Y6Si2Te3Se [C2/m]; HSE06; calculated band gap including spin-orbit coupling 0.00 eV
In2Ta2NbS6 [R32]; r²SCAN; calculated band gap including spin-orbit coupling 0.00 eV
Hf3Nb2In3 [Immm]; r²SCAN; calculated band gap including spin-orbit coupling 0.00 eV
Mg4Pd2Au3 [C2/m]; r²SCAN; calculated band gap including spin-orbit coupling 0.00 eV
Ca2FeIr2 [Immm]; r²SCAN; calculated band gap including spin-orbit coupling 0.00 eV
MgAu5Zn6 [Immm]; r²SCAN; calculated band gap including spin-orbit coupling 0.00 eV
MgSb2H4F16 [P-1]; HSE06; calculated band gap including spin-orbit coupling 7.54 eV
AuVTe4 [P2/m]; r2SCAN+rVV10; calculated band gap including spin-orbit coupling 0.00 eV